Simulation summary

crystal  symmetry  theory  reflectivity at 450 nm [%]  reflectivity at 550 nm [%]  reflectivity at 633 nm [%]  reflectivity at 650 nm [%]
Sn2SeS  R-3m  r2SCAN+rVV10  64  60  58  57
Cu3Au-type VPt3  -  r2SCAN  69  61  60  60
calcium nickel tin germanide Ca2Ni4SnGe3  P-4m2  r2SCAN  39  54  62  63
intermetallic Cu4Ag  Pmmn  r2SCAN  60  68  75  78
intermetallic Mg4Zr  I4/mmm  r2SCAN  74  76  64  64
lanthanum palladium indium germanide La2Pd4InGe3  P-4m2  r2SCAN  39  52  52  53
intermetallic Mg2Pd2Sn  Immm  r2SCAN  52  51  55  56
Sr4AuIn3  P4/mmm  r2SCAN  56  57  64  64
intermetallic NbPd6Al  P4/mmm  r2SCAN  63  66  59  59
intermetallic PdPt2Zn4  I4/mmm  r2SCAN  49  54  61  63
Y2In3Si  Pmm2  r2SCAN  56  58  59  59
Ca3Pt7Si4  C2/m  r2SCAN  49  47  52  53
C1 Se5 Y6  C2/m  r2SCAN  21  13  25  30
Sc2IrAl  P4/mmm  r2SCAN  51  52  56  56
intermetallic VFeRh2  P4/mmm  r2SCAN  68  67  65  64
Bi1 C2 Nb4 S1  P-6m2  r2SCAN  48  58  63  64